First-principles data

With HSE, we obtain for CaHf(PO4)2 (space group C2/m, monoclinic) a unit cell volume (Z = 2) of 318.7 Å³. With GGA-PBEsol, we obtain for Al2SnTe (space group I-42d, tetragonal) a unit cell volume (Z = 4) of 480.3 Å³. With GGA-PBEsol, we obtain for Al2In2N2PAs (space group P1) a unit cell volume (8 atoms) of 139.3 Å³. With GGA-PBE, we obtain for PtAuMg6 (space group P-6m2) a unit cell volume of 149.4 Å³ and a number of formula units Z of 1. Calculations on HfSiS (space group P4/nmm, tetragonal) with PET-OMAD-S (machine-learned potential) yield a unit cell volume (6 atoms) of 97.25 Å³ and a volume per atom of 16.21 Å³. With r²SCAN, we obtain for Ti6NbZn (space group P4/mmm, tetragonal) a unit cell volume of 135.6 Å³ and a number of formula units Z of 1. Calculations on MgAgAs-type ErPdSb with GGA-PBEsol yield a unit cell volume (Z = 4) of 270.0 Å³ and a volume per atom of 22.50 Å³. Calculations on cubic aluminum phosphide with DFT-LDA yield a unit cell volume of 160.8 Å³ and a number of atoms in the cell of 8. With r2SCAN+rVV10, we obtain for Ag2HgGeTe2S2 (space group Pmn21, orthorhombic) a unit cell volume (Z = 2) of 432.0 Å³ and a volume per atom of 27.00 Å³. Calculations on β-manganese dioxide with r2SCAN+U+rVV10 yield a unit cell volume of 55.02 Å³, a number of atoms in the cell of 6 and a volume per atom of 9.170 Å³. Calculations on Na2ZnSnTe4 (space group I-4, tetragonal) with AM05+U yield a unit cell volume (Z = 2) of 571.3 Å³. Calculations on HfNb2Ge (space group Cmcm, orthorhombic) with GGA-PBEsol yield a unit cell volume of 284.7 Å³, a number of formula units Z of 4 and a volume per atom of 17.80 Å³. With r2SCAN+D3(BJ), we obtain for Hf4ZrS5Se5 (space group P3m1, trigonal) a unit cell volume of 357.6 Å³ and a number of atoms in the cell of 15. Calculations on Zr2GaS4 (space group P2/m, monoclinic) with HSE yield a unit cell volume of 169.1 Å³ and a number of atoms in the cell of 7. Calculations on Sr2NiPt3Si4 (space group P-4m2, tetragonal) with MACE-MPA-0 (machine-learned potential) yield a unit cell volume (10 atoms) of 181.9 Å³ and a volume per atom of 18.19 Å³. With r²SCAN, we obtain for K4La3PuO8 (space group R-3m) a unit cell volume (hexagonal axes, Z = 3) of 877.4 Å³ and a volume per atom of 18.28 Å³.